r2SCAN gives FeRhGe [P4/nmm] a zz component of the Fe electric-field-gradient tensor in its principal axis system of 4.88 ×10²¹ V/m², an iron electric field gradient (EFG) asymmetry parameter of 0.00, a zz component of the Rh electric-field-gradient tensor in its principal axis system of -2.55 ×10²¹ V/m², a rhodium electric field gradient (EFG) asymmetry parameter of 0.00, a zz component of the Ge electric-field-gradient tensor in its principal axis system of -2.97 ×10²¹ V/m² and a germanium electric field gradient (EFG) asymmetry parameter of 0.00.
r2SCAN+rVV10 gives La3NTeSe [P21/m] a zz component of the N electric-field-gradient tensor in its principal axis system of -1.05 ×10²¹ V/m², a nitrogen electric field gradient (EFG) asymmetry parameter of 0.10, a modulus of the nitrogen nuclear quadrupole coupling e²Qq/h of 0.518 MHz, a maximum nitrogen nuclear quadrupole resonance (NQR) frequency of 0.402 MHz, a zz component of the Te electric-field-gradient tensor in its principal axis system of 5.69 ×10²¹ V/m² and a tellurium electric field gradient (EFG) asymmetry parameter of 0.23.
r2SCAN predicts that SrC$_{8}$ [P6/mmm, hexagonal] has a zz component of the Sr electric-field-gradient tensor in its principal axis system of -11.8 ×10²¹ V/m², a strontium electric field gradient (EFG) asymmetry parameter of 0.00, a modulus of the strontium nuclear quadrupole coupling e²Qq/h of 86.7 MHz and a maximum strontium nuclear quadrupole resonance (NQR) frequency of 14.4 MHz.
r2SCAN+rVV10 gives MnSbS3 [Pnma] a zz component of the Mn electric-field-gradient tensor in its principal axis system of -0.94 ×10²¹ V/m², a manganese electric field gradient (EFG) asymmetry parameter of 0.32, a modulus of the manganese nuclear quadrupole coupling e²Qq/h of 7.52 MHz, a maximum manganese nuclear quadrupole resonance (NQR) frequency of 2.21 MHz, a zz component of the Sb electric-field-gradient tensor in its principal axis system of -20.8 ×10²¹ V/m² and an antimony electric field gradient (EFG) asymmetry parameter of 0.22.
r2SCAN gives MgZn3Al2 [C2/c] a zz component of the Mg electric-field-gradient tensor in its principal axis system of -0.12 ×10²¹ V/m², a magnesium electric field gradient (EFG) asymmetry parameter of 0.45, a modulus of the magnesium nuclear quadrupole coupling e²Qq/h of 0.588 MHz and a maximum magnesium nuclear quadrupole resonance (NQR) frequency of 0.170 MHz.
r2SCAN gives Fe$_{2}$MnAl [P4mm, tetragonal] a zz component of the Mn electric-field-gradient tensor in its principal axis system of -0.41 ×10²¹ V/m², a manganese electric field gradient (EFG) asymmetry parameter of 0.00, a modulus of the manganese nuclear quadrupole coupling e²Qq/h of 3.26 MHz, a maximum manganese nuclear quadrupole resonance (NQR) frequency of 0.978 MHz, a zz component of the Al electric-field-gradient tensor in its principal axis system of -0.82 ×10²¹ V/m² and an aluminum electric field gradient (EFG) asymmetry parameter of 0.00.
r2SCAN gives Er$_{2}$Al [Pnma, orthorhombic] a zz component of the Al electric-field-gradient tensor in its principal axis system of -1.02 ×10²¹ V/m², an aluminum electric field gradient (EFG) asymmetry parameter of 0.53, a modulus of the aluminum nuclear quadrupole coupling e²Qq/h of 3.61 MHz and a maximum aluminum nuclear quadrupole resonance (NQR) frequency of 1.03 MHz.
r2SCAN+rVV10 gives C$_{7}$H$_{12}$N$_{4}$O$_{3}$S [P2$_{1}$, monoclinic] a zz component of the S electric-field-gradient tensor in its principal axis system of -2.32 ×10²¹ V/m², a sulfur electric field gradient (EFG) asymmetry parameter of 0.53, a modulus of the sulfur nuclear quadrupole coupling e²Qq/h of 3.90 MHz and a maximum sulfur nuclear quadrupole resonance (NQR) frequency of 2.04 MHz.
r2SCAN+rVV10 gives CsMgInCl$_{6}$ [P312, trigonal] a zz component of the Cl electric-field-gradient tensor in its principal axis system of 9.54 ×10²¹ V/m², a chlorine electric field gradient (EFG) asymmetry parameter of 0.80, a modulus of the chlorine nuclear quadrupole coupling e²Qq/h of 18.9 MHz and a maximum chlorine nuclear quadrupole resonance (NQR) frequency of 10.4 MHz.
r2SCAN gives Ag$_{3}$CrO$_{4}$F [P-43m, cubic] a zz component of the Ag electric-field-gradient tensor in its principal axis system of -1.90 ×10²¹ V/m², a silver electric field gradient (EFG) asymmetry parameter of 0.00, a zz component of the Cr electric-field-gradient tensor in its principal axis system of 0.00 ×10²¹ V/m², a zz component of the O electric-field-gradient tensor in its principal axis system of 2.32 ×10²¹ V/m², an oxygen electric field gradient (EFG) asymmetry parameter of 0.00 and a modulus of the oxygen nuclear quadrupole coupling e²Qq/h of 1.44 MHz.
r2SCAN predicts that Zr$_{2}$Ti$_{4}$Au$_{3}$N$_{3}$ [C2/c, monoclinic] has a zz component of the Zr electric-field-gradient tensor in its principal axis system of 3.84 ×10²¹ V/m², a zirconium electric field gradient (EFG) asymmetry parameter of 0.32, a modulus of the zirconium nuclear quadrupole coupling e²Qq/h of 16.3 MHz and a maximum zirconium nuclear quadrupole resonance (NQR) frequency of 4.80 MHz.
r2SCAN predicts that Ce$_{2}$HSe$_{2}$F [P-6m2, hexagonal] has a zz component of the H electric-field-gradient tensor in its principal axis system of -0.34 ×10²¹ V/m², a hydrogen electric field gradient (EFG) asymmetry parameter of 0.03, a modulus of the hydrogen nuclear quadrupole coupling e²Qq/h of 0.024 MHz, a maximum hydrogen nuclear quadrupole resonance (NQR) frequency of 0.018 MHz, a zz component of the Se electric-field-gradient tensor in its principal axis system of 3.32 ×10²¹ V/m² and a selenium electric field gradient (EFG) asymmetry parameter of 0.08.
r2SCAN+rVV10 gives Tl$_{3}$PaV$_{2}$Se$_{6}$ [C2/m, monoclinic] a zz component of the V electric-field-gradient tensor in its principal axis system of 0.77 ×10²¹ V/m², a vanadium electric field gradient (EFG) asymmetry parameter of 0.97, a modulus of the vanadium nuclear quadrupole coupling e²Qq/h of 0.973 MHz and a maximum vanadium nuclear quadrupole resonance (NQR) frequency of 0.188 MHz.
r2SCAN predicts that WPd$_{4}$ [R-3m, rhombohedral] has a zz component of the W electric-field-gradient tensor in its principal axis system of 7.39 ×10²¹ V/m² and a tungsten electric field gradient (EFG) asymmetry parameter of 0.00.
r2SCAN gives ZrO$_{2}$ [Pnma, orthorhombic] a zz component of the Zr electric-field-gradient tensor in its principal axis system of 4.23 ×10²¹ V/m², a zirconium electric field gradient (EFG) asymmetry parameter of 0.28, a modulus of the zirconium nuclear quadrupole coupling e²Qq/h of 18.0 MHz and a maximum zirconium nuclear quadrupole resonance (NQR) frequency of 5.32 MHz.
r2SCAN predicts that MgHf$_{5}$Pd$_{6}$ [Immm, orthorhombic] has a zz component of the Mg electric-field-gradient tensor in its principal axis system of -0.44 ×10²¹ V/m², a magnesium electric field gradient (EFG) asymmetry parameter of 0.57, a modulus of the magnesium nuclear quadrupole coupling e²Qq/h of 2.13 MHz and a maximum magnesium nuclear quadrupole resonance (NQR) frequency of 0.605 MHz.
r2SCAN gives Sc3FeGa5 [Amm2] a zz component of the Fe electric-field-gradient tensor in its principal axis system of -2.89 ×10²¹ V/m² and an iron electric field gradient (EFG) asymmetry parameter of 0.70.
r2SCAN+U predicts that SrNiCoF$_{6}$ [P-31c, trigonal] has a zz component of the F electric-field-gradient tensor in its principal axis system of -5.75 ×10²¹ V/m² and a fluorine electric field gradient (EFG) asymmetry parameter of 0.42.
r2SCAN predicts that PdPtS$_{2}$ [Pmna, orthorhombic] has a zz component of the S electric-field-gradient tensor in its principal axis system of 3.56 ×10²¹ V/m², a sulfur electric field gradient (EFG) asymmetry parameter of 0.03, a modulus of the sulfur nuclear quadrupole coupling e²Qq/h of 5.97 MHz and a maximum sulfur nuclear quadrupole resonance (NQR) frequency of 2.99 MHz.
r2SCAN gives K$_{2}$TiO$_{3}$ [Cmcm, orthorhombic] a zz component of the K electric-field-gradient tensor in its principal axis system of -1.84 ×10²¹ V/m², a potassium electric field gradient (EFG) asymmetry parameter of 0.30, a modulus of the potassium nuclear quadrupole coupling e²Qq/h of 2.68 MHz, a maximum potassium nuclear quadrupole resonance (NQR) frequency of 1.36 MHz, a zz component of the Ti electric-field-gradient tensor in its principal axis system of 1.75 ×10²¹ V/m² and a titanium electric field gradient (EFG) asymmetry parameter of 0.63.
r2SCAN+U predicts that CdNpTiO$_{6}$ [P-31c, trigonal] has a zz component of the O electric-field-gradient tensor in its principal axis system of -3.72 ×10²¹ V/m², an oxygen electric field gradient (EFG) asymmetry parameter of 0.45, a modulus of the oxygen nuclear quadrupole coupling e²Qq/h of 2.30 MHz and a maximum oxygen nuclear quadrupole resonance (NQR) frequency of 0.666 MHz.
r2SCAN predicts that Sr$_{2}$BiGaO$_{6}$ [P2$_{1}$/c, monoclinic] has a zz component of the Sr electric-field-gradient tensor in its principal axis system of -4.61 ×10²¹ V/m², a strontium electric field gradient (EFG) asymmetry parameter of 0.69, a modulus of the strontium nuclear quadrupole coupling e²Qq/h of 34.0 MHz, a maximum strontium nuclear quadrupole resonance (NQR) frequency of 5.44 MHz, a zz component of the Bi electric-field-gradient tensor in its principal axis system of 2.27 ×10²¹ V/m² and a bismuth electric field gradient (EFG) asymmetry parameter of 0.13.
r2SCAN predicts that BaSrSn$_{4}$ [P2/m, monoclinic] has a zz component of the Ba electric-field-gradient tensor in its principal axis system of 3.34 ×10²¹ V/m², a barium electric field gradient (EFG) asymmetry parameter of 0.42, a modulus of the barium nuclear quadrupole coupling e²Qq/h of 19.1 MHz, a maximum barium nuclear quadrupole resonance (NQR) frequency of 9.81 MHz, a zz component of the Sr electric-field-gradient tensor in its principal axis system of 2.28 ×10²¹ V/m² and a strontium electric field gradient (EFG) asymmetry parameter of 0.42.
r2SCAN gives MnAgAu4Al2 [R-3m] a zz component of the Mn electric-field-gradient tensor in its principal axis system of -0.62 ×10²¹ V/m², a manganese electric field gradient (EFG) asymmetry parameter of 0.00, a modulus of the manganese nuclear quadrupole coupling e²Qq/h of 4.98 MHz, a maximum manganese nuclear quadrupole resonance (NQR) frequency of 1.49 MHz, a zz component of the Ag electric-field-gradient tensor in its principal axis system of 1.09 ×10²¹ V/m² and a silver electric field gradient (EFG) asymmetry parameter of 0.00.